{"formula": "HgZn3Se4", "sg": "Pmn21", "case": "neutral Se vacancy, site 4b at 0.24 0.66 0.36, Se-rich", "xc": "r2SCAN+rVV10", "unrelaxed defect formation energy [eV]": 4.09, "change in total magnetic moment [μ_B]": 0.0}
{"formula": "Er3NiSi3", "sg": "No. 12", "xc": "r²SCAN", "elastic constant C11 [GPa]": 207, "elastic constant C12 [GPa]": 62.5, "elastic constant C13 [GPa]": 44.6, "elastic constant C22 [GPa]": 200, "elastic constant C23 [GPa]": 69.8, "elastic constant C33 [GPa]": 200}
{"formula": "MgCd7Te8", "sg": "No. 216", "xc": "r2SCAN+rVV10", "VB1–VB2 splitting [eV]": 0.00}
{"formula": "MgCd4S2Se3", "sg": "Imm2", "xc": "PET-OMat-S (machine-learned potential)", "volume per atom [Å^3/atom]": 27.7}
{"formula": "Nd3Au6Sn5", "sg": "No. 59", "xc": "r²SCAN", "N(EF) including spin-orbit coupling [per eV per atom]": 0.35}
{"formula": "CuGaSe2", "sg": "P-4m2", "case": "(001) surface", "xc": "r²SCAN", "VBM depth below vacuum [eV]": 4.76}
{"formula": "IrO3", "sg": "R-3c", "case": "-1% biaxial strain in the (11-20) plane", "xc": "MACE-MPA-0 (machine-learned potential)", "volume per atom [Å^3/atom]": 11.2}
{"formula": "CsNa8B21O36", "sg": "No. 82", "case": "point defect Vac_Cs", "xc": "r2SCAN with HSE06 band edges", "remark": "further charges may be stable", "unpaired-electron count n_unp at a net charge of 0": 1, "unpaired-electron count n_unp at a net charge of -1": 0.00}
{"formula": "NaHf2N3", "sg": "No. 63", "xc": "r²SCAN", "VB1–VB2 splitting [eV]": 0.12}
{"formula": "KYCuSe3", "sg": "P21/m", "xc": "r2SCAN+rVV10", "energy width ΔE of the hyperbolic window [eV]": 0.00, "average imaginary part of the interband relative permittivity (800–2500 nm)": 3.4}
{"formula": "WO2", "sg": "Fm-3m", "xc": "GGA-PBEsol", "lowest optical phonon frequency at Γ (imaginary shown as negative) [cm-1]": -180.1}
{"formula": "NbZnAl", "sg": "No. 38", "xc": "r²SCAN", "number of electrons per f.u. not assigned to any atom": 0.07}
{"formula": "GdRe4Si2", "sg": "Pnnm", "case": "neutral Si vacancy, Si-rich", "xc": "r²SCAN", "unrelaxed defect formation energy [eV]": 4.30, "change in total magnetic moment [μ_B]": 0.1}
{"formula": "SrCaSb2O2Se3", "sg": "Cm", "xc": "GGA-PBEsol", "remark": "doubtful: the cell and its end members may not have kept one structure", "ΔH_mix relative to Ca2Sb2O2Se3 (C2/m) and Sr2Sb2O2Se3 (C2/m) [meV per atom]": 2.811}
{"formula": "α-lead monoxide", "sg": "No. 129", "case": "point defect Pb_i", "xc": "r2SCAN+rVV10 with HSE06 band edges", "remark": "further charges may be stable", "unpaired-electron count n_unp at a net charge of +2": 0.00, "unpaired-electron count n_unp at a net charge of 0": 2, "unpaired-electron count n_unp at a net charge of -1": 1, "unpaired-electron count n_unp at a net charge of -2": 0.00}
{"formula": "Ag3Sb4Te8", "sg": "No. 12", "xc": "r2SCAN+rVV10", "average atomic basin volume of silver from Bader analysis [Å3]": 20.8, "average atomic basin volume of antimony from Bader analysis [Å3]": 25.0, "average atomic basin volume of tellurium from Bader analysis [Å3]": 34.2}
{"formula": "TiIr", "sg": "No. 63", "xc": "r²SCAN", "reflectance trough wavelength [nm]": 490, "dip reflectance [%]": 53}
{"formula": "Ag6InCl12", "sg": "R-3", "xc": "r2SCAN+rVV10", "Ag 4d partial density of states at the Fermi level per eV per Ag atom": 0.38, "In 5s partial density of states at the Fermi level per eV per In atom": 0.002, "In 5p partial density of states at the Fermi level per eV per In atom": 0.003, "Cl 3p partial density of states at the Fermi level per eV per Cl atom": 0.27}
{"formula": "InGaP2(100) [P-4m2] [zincblende (110)] covered by copper gallium diselenide (110) [I-42d]", "xc": "r2SCAN+rVV10", "remark": "not checked against measurements", "valence band offset Ev(CuGaSe2) − Ev(InGaP2) [eV]": 0.42, "conduction band offset Ec(CuGaSe2) − Ec(InGaP2) [eV]": -0.39}
{"formula": "K3Ag2PdCl9", "sg": "No. 164", "xc": "r2SCAN+rVV10", "average atomic basin volume of potassium from Bader analysis [Å3]": 22.7, "average atomic basin volume of silver from Bader analysis [Å3]": 15.9, "average atomic basin volume of palladium from Bader analysis [Å3]": 13.6, "average atomic basin volume of chlorine from Bader analysis [Å3]": 28.9}
{"formula": "PdGa5", "sg": "No. 140", "case": "(001) surface plane, terminated by 2 Ga, with Pd beneath", "xc": "r²SCAN", "work function [eV]": 4.31}
{"formula": "InAlSb2", "sg": "I-42d", "case": "neutral Sb vacancy, Sb-rich", "xc": "r2SCAN+rVV10", "unrelaxed defect formation energy [eV]": 3.92, "change in total magnetic moment [μ_B]": 0.9}
{"formula": "SnSi3", "sg": "No. 156", "case": "uniaxially strained by -3% along [0001]", "xc": "r²SCAN", "remark": "without LO-TO splitting", "highest Γ-point phonon frequency [cm-1]": 489}
{"formula": "luzonite Ga3AlAs4", "sg": "No. 215", "case": "point defect H_i, Δμ at the growth limit of lowest defect ΔHf", "xc": "r2SCAN with HSE06 band edges", "charge-state +1 formation energy (EF at the VB maximum) [eV]": 1.33, "charge-state 0 formation energy (EF at the VB maximum) [eV]": 2.70, "charge-state -1 formation energy (EF at the VB maximum) [eV]": 3.11}